Calculated properties

## ordered PtSe1.6Te0.4 (space group P-3m1), neutral missing Pt atom (site 2 of 3), 45 atoms per supercell, pure elements as reference
TM results
remark: doubtful: it includes the strain energy of another functional's geometry
formation energy: 1.70 eV

## alpha-zirconium
r²SCAN results
magnetic moment: 0.00 μB per atom

## ThRb2I2Cl4 (space group I4/mmm)
r2SCAN+rVV10 results
quadrupole coupling size (Th): 2136 MHz
highest NQR line (Th): 641 MHz
field gradient Vzz (I): 4.02 ×10²¹ V/m²
field gradient's asymmetry (I): 0.00
quadrupole coupling size (I): 66.9 MHz
highest NQR line (I): 20.1 MHz

## ML α-In2Se3 (tetrahedral In down)/Ir(110) interface
r2SCAN+rVV10 with HSE06 band edges results
remark: the sheet didn't stay whole; this method failed a lab check: a barrier's change between two contacts, against spectra
electron barrier: 0.046 eV
hole barrier: 1.491 eV

## In2BiO3F3 (space group P2/c), H at an interstitial site
the study of a defect in DD-RSH-CAM (on r2SCAN+rVV10's structures) results
interstitial hydrogen's donor level below the conduction-band bottom, by DD-RSH-CAM: 0.32 eV
defect's acceptor level by DD-RSH-CAM, above the valence-band top: 4.49 eV
defect's deepest level by DD-RSH-CAM, from the nearer band edge: 0.32 eV

## Ni6BaAs2 (space group P4/mmm)
r²SCAN results
resistivity times mean free path along worst axis: 37.6 ×10⁻¹⁶ Ω m²
spin polarisation of current: 47 %

## Ni2Ta5 (space group I4/mmm)
r2SCAN+rVV10 results
density of states within about 0.2 eV of the Fermi level: 0.883 states/eV per atom

## BaSb2B2O7 (space group R32)
r²SCAN results
hole mass (harmonic mean over directions): 1.143 m_e

## Ba3CdTa2O9 (space group P-3m1), Ta vacancy
r2SCAN with HSE06 band edges results
emission width at 300 K (hole capture at charge -2): 0.75 eV

## CuPdY2 (space group P2_1/m)
r²SCAN results
elastic constant (C46): 0.1 GPa

## Ni2FeSe4 (space group C2/m), magnetic configuration: parallel
LDA results
magnetic moment: 0.06 μB per atom

## Ba8IrPt2Au (space group Cmmm), (110) surface, ending in Ba over Ba and 2 Pt and, on the other side, ending in 2 Ba over IrAu
r²SCAN results
mean surface energy: 0.53 J/m²
mean tensile surface stress averaged over directions: 0.3 N/m